Simulation summary

formula & space group & method & result \\
\hline
CuZnSe2 & P3m1, trigonal & r2SCAN & conventional cell volume (16 atoms) 343.5 Å³ \\
HfZrSe4 & P21/m & SevenNet-l3i5 (machine-learned potential) & volume of the unit cell (12 atoms) 280.6 Å³; volume per atom 23.38 Å³ \\
RbCa6Nb16O32 & P2, monoclinic & r2SCAN & unit cell volume (Z = 1) 747.5 Å³ \\
Pb2SnTeSe2 & Cm, monoclinic & r2SCAN & unit cell volume (Z = 4) 743.6 Å³ \\
zinc-blende gallium phosphide & F-43m, cubic & r2SCAN & unit cell volume (8 atoms) 161.7 Å³ \\
Cu3Al & I4/mmm & r2SCAN & unit cell volume (8 atoms) 96.52 Å³ \\
ordered SnS1.5Se0.5 & Cm, monoclinic & r²SCAN+D3(BJ) & volume of the conventional unit cell 286.1 Å³; number of atoms in the cell 12 \\
Li2MgCd & Fm-3m & PBEsol & cell volume V 288.4 Å³; number of formula units Z 4 \\
Si5C3 & P3m1, trigonal & MEAM (force field) & unit cell volume 101.1 Å³; number of formula units Z 1 \\
Y3Cu2Ge2O4 & I4/mmm, tetragonal & r²SCAN+rVV10 & volume of the conventional unit cell (Z = 2) 335.5 Å³ \\
hafnium ditelluride & P63mc, hexagonal & r²SCAN+rVV10 & conventional cell volume 188.2 Å³; number of atoms in the cell 6; volume per atom 31.36 Å³ \\
calcium magnesium silicide & Pnma, orthorhombic & r2SCAN & unit cell volume (Z = 4) 273.6 Å³ \\
silver aluminum telluride & I-42d, tetragonal & PBEsol & unit cell volume (Z = 4) 477.9 Å³ \\
Rh2CdGe & I4/mmm, tetragonal & r2SCAN & conventional cell volume 240.5 Å³; number of formula units Z 4 \\
apatite-type Sr5(PO4)3F & - & r2SCAN & unit cell volume 597.7 Å³; number of atoms in the cell 42 \\
Au4In & I4/m, tetragonal & r2SCAN & cell volume V (10 atoms) 181.9 Å³ \\
Pb3Hg2ZnS6 & P3m1, trigonal & PET-OMAD-S (machine-learned potential) & unit cell volume 336.9 Å³; number of atoms in the cell 12 \\
CH6F6N3Sb & R-3m, rhombohedral & HSE06+D3 & volume of the conventional unit cell (hexagonal axes, 102 atoms) 1053 Å³; volume per atom 10.32 Å³ \\
cubic Laves phase LaAl2 & Fd-3m & PBE & unit-cell volume (Z = 8) 540.3 Å³ \\
cubic Laves phase HfV2 & - & TPSS & conventional cell volume 380.5 Å³; number of atoms in the cell 24 \\
Ca3CdTe4O16 & P2, monoclinic & r2SCAN & conventional cell volume 328.3 Å³; number of atoms in the cell 24 \\
yttrium monocarbide & C2/m, monoclinic & rev-vdW-DF2 & unit cell volume (Z = 8) 285.0 Å³ \\
V5Cr4 & I4/mmm, tetragonal & r2SCAN & cell volume 221.2 Å³; number of formula units Z 2 \\
GaAlO3 & R-3, rhombohedral & TM & unit-cell volume (hexagonal axes, Z = 6) 275.3 Å³ \\
Ga3PAs2 & I-4m2, tetragonal & r²SCAN+rVV10 & conventional cell volume 260.2 Å³; number of formula units Z 2 \\
ReMoN2O2 & Pc, monoclinic & CHGNet 0.3.0 (machine-learned potential) & volume of the unit cell 128.1 Å³; number of atoms in the cell 12 \\
silicon disulfide & P42/nmc, tetragonal & rVV10 & conventional cell volume (6 atoms) 127.4 Å³ \\
NiTi & R-3m, rhombohedral & MACE-MPA-0 (machine-learned potential) & conventional cell volume (hexagonal axes) 82.09 Å³; number of atoms in the cell 6 \\
alpha-magnesium hydride & P42/mnm, tetragonal & r²SCAN+D4 & unit-cell volume 59.58 Å³; number of atoms in the cell 6; volume per atom 9.930 Å³ \\
Cd3Se2Te & P3m1, trigonal & PBEsol & cell volume V 180.9 Å³; number of atoms in the cell 6 \\
PtRhSBr5 & P-1, triclinic & r²SCAN+rVV10 & conventional cell volume 401.6 Å³; number of atoms in the cell 16 \\
massicot (lead(II) oxide) & - & r²SCAN+rVV10 & unit-cell volume 153.8 Å³; number of formula units Z 4; volume per atom 19.22 Å³ \\